First-principles data

Formula, Space group, Case, measured, Theory, Remark, Result
tetragonal GaBP2, P-4m2, -, -, PBEsol+D3, -, harmonic mean of the directional hole effective masses 0.245 mₑ
21R-SiC, -, under 8 GPa, "SiC (6H, P63mc): hole mass 1 m_e (p-type, Hall measurements)", GFN1-xTB (tight binding), -, harmonic mean of the directional hole effective masses 0.900 mₑ
monoclinic Cs2KAc3Te6, C2/m, -, -, DFT (PBEsol), -, harmonic mean of the directional hole effective masses 0.455 mₑ; G_Hill 13.37 GPa; VRH-averaged elastic modulus E 34.02 GPa; highest Gamma-point phonon wavenumber of the calculated cell 119.4 cm⁻¹; formation energy referenced to the R-3m phases of CsAcTe2 and KAcTe2 8.630 meV per atom; Poisson's ratio (Voigt–Reuss–Hill average) 0.272
monoclinic RhClI2, C2/m, -, -, optB88-vdW, -, harmonic mean of the directional hole effective masses 1.723 mₑ; G_Hill 9.18 GPa; VRH-averaged elastic modulus E 23.97 GPa; Poisson's ratio (Voigt–Reuss–Hill average) 0.306
Ba2LaTaO6, R-3, "+1.5% uniaxial strain along [1-100], other dimensions held", -, rSCAN, doubtful, harmonic mean of the directional hole effective masses 1.818 mₑ
tetragonal CuHg2AlS4, I-4, -, -, r2SCAN+D4, -, harmonic mean of the directional hole effective masses 0.311 mₑ
monoclinic Na2ScCoO4, P2/m, -, -, DFT (PBEsol), -, harmonic mean of the directional hole effective masses 3.019 mₑ
monoclinic SrSnSe2, Cm, -, -, vdW-DF-C09, doubtful: the gap is so narrow that the bands may be inverted, harmonic mean of the directional hole effective masses 0.070 mₑ
trigonal Ba2GeTe3, P-3m1, -, -, DFT-LDA, -, harmonic mean of the directional hole effective masses 1.202 mₑ; G_Hill 22.14 GPa; VRH-averaged elastic modulus E 56.90 GPa; C11 70.50 GPa; C12 21.03 GPa
monoclinic Mg2Mn2S3Te, Pm, -, -, r2SCAN meta-GGA, -, harmonic mean of the directional hole effective masses 0.504 mₑ; largest on-site spin moment 4.257 μ_B
monoclinic KAuCdS2, P2/c, +1% [100] uniaxial strain, -, r2SCAN meta-GGA, -, harmonic mean of the directional hole effective masses 0.962 mₑ; strain energy 0.159 meV per atom; stress along the uniaxial loading direction (positive for tension) 0.231 GPa
alpha-O, -, under 1.5 GPa, -, rVV10, doubtful, harmonic mean of the directional hole effective masses 3.677 mₑ